Computed values

Crystal	Functional	N_v*K* (electrons, HSE06)	m_e* (HSE06, lightest direction) [mₑ]	Maximum eigenvalue of the electron effective mass tensor at the HSE06 level [mₑ]	Minimum vertical separation between the two lowest conduction bands near the CBM (HSE06) [eV]	Assured electron complexity factor (HSE06)	Assured electron density-of-states effective mass (HSE06) [mₑ]
stannite-type Cu2HgGeTe4	DFT-HSE06	1.5	0.14	0.16	1.43	0.7	0.04